Within r²SCAN+rVV10, SnAg2Te3 (No. 36) (remark: without LO-TO splitting) is found to have a top optical phonon of 196 cm-1.
Ra2AsCl (No. 166) was studied in r²SCAN+rVV10 shifted to the HSE06 gap, where its computed onset above band gap equals 0.01 eV, its onset of direct absorption at 10 per μm equals 2.26 eV, its direct absorption at 589 nm equals 7.7 per μm and its efficiency of an ideal solar cell 0.5 μm thick by direct absorption equals 26.6 %.
Within DFT-r2SCAN, Al3PdNi2Y3 (No. 189) is found to have a nearest neighbours (Pd–Al) of 2.60 Å, a nearest neighbours (Ni–Al) of 2.72 Å and a nearest neighbours (Y–Ni) of 2.88 Å.
Within r²SCAN+rVV10, ScCa2SbO6 (No. 14) is found to have a bulk modulus of 167 GPa.
NiAs-type MgSe was studied in DFT-PBEsol, where its lowest optical phonon at the zone centre (negative if imaginary) equals 125.8 cm⁻¹, its mean lattice thermal conductivity at 300 K equals 5.009 W/(m K), its lattice thermal conductivity across the c axis at 300 K equals 4.364 W/(m K), its lattice thermal conductivity along the c axis at 300 K equals 6.299 W/(m K) and its mean lattice thermal conductivity at 300 K with a single isotope of each element equals 5.166 W/(m K).
ScTlCl4 (No. 13) was studied in r²SCAN+rVV10, where its electrons per atom (filled shells, Tl 6s) equals 1.9, its band centre from the valence band top (filled shells, Tl 6s) equals -2.87 eV, its electrons per atom (filled shells, Tl 6p) equals 0.7, its electrons per atom (filled shells, Sc 3d) equals 1.5, its electrons per atom (filled shells, Cl 3p) equals 5.4 and its band centre from the valence band top (filled shells, Cl 3p) equals -1.92 eV.
AgNiAuO4 (Imma) was studied in r²SCAN+U, where its elastic constant (C44) equals 48.0 GPa, its elastic constant (C55) equals 17.2 GPa and its elastic constant (C66) equals 17.9 GPa.
UInBr6 (No. 148) was studied in DFT-HSE06, where its sizes of the largest moments within atomic spheres (U) equals 1.20 μB.